Q: What does r²SCAN give for trigonal MnHfN<sub>2</sub> (space group P3m1) (remark: doubtful: a missing or small moment may come from starting with too little spin, or none)?
A: The unit cell volume is 43.68 Å³ and the number of formula units Z is 1.

Q: What does rigid-ion Morse (force field) give for rhombohedral BaZnO<sub>2</sub> (space group R-3m) (remark: doubtful: it relaxed to a cell whose proportions differ from the given one's by over 8%)?
A: The volume of the unit cell (hexagonal axes, 12 atoms) is 274.2 Å³ and the volume per atom is 22.85 Å³.

Task: estimate the r²SCAN result for monoclinic ZrO<sub>2</sub> (space group P2<sub>1</sub>/c).
Answer: cell volume V (Z = 4) 141.7 Å³

Q: What does GGA-PBEsol give for orthorhombic ZrTaW (space group Imma)?
A: The unit cell volume (Z = 4) is 226.5 Å³ and the volume per atom is 18.88 Å³.

Task: estimate the HSE result for hexagonal TiZrCGe (space group P-6m2).
Answer: volume of the conventional unit cell 117.8 Å³ and number of formula units Z 2

Task: estimate the r²SCAN result for tetragonal La<sub>2</sub>ZrO<sub>2</sub> (space group I4/mmm).
Answer: volume of the unit cell (Z = 2) 258.7 Å³

Q: What does PET-OMAD-S (machine-learned potential) give for hexagonal Hf<sub>2</sub>GaC (space group P6<sub>3</sub>/mmc)?
A: The volume of the conventional unit cell is 127.5 Å³, the number of formula units Z is 2 and the volume per atom is 15.94 Å³.

Q: What does r²SCAN give for Ti3TaNb2GeSi2 (space group Amm2)?
A: The unit cell volume (Z = 2) is 287.8 Å³.

Task: estimate the PET-OMAD-S (machine-learned potential) result for tetragonal Al<sub>2</sub>SnS (space group I-42d).
Answer: cell volume (16 atoms) 391.8 Å³

Task: estimate the PET-MAD-S 1.6 (machine-learned potential) result for La4BBrCl4 (space group C2/m).
Answer: unit cell volume 618.1 Å³ and number of atoms in the cell 20

Q: What does PET-OMAD-S (machine-learned potential) give for rhombohedral Si<sub>5</sub>CGe<sub>4</sub> (space group R3m)?
A: The unit-cell volume (hexagonal axes, Z = 3) is 567.4 Å³.

Task: estimate the r²SCAN+rVV10 result for HfCo2Bi (space group Pmma).
Answer: conventional cell volume 301.4 Å³ and number of atoms in the cell 16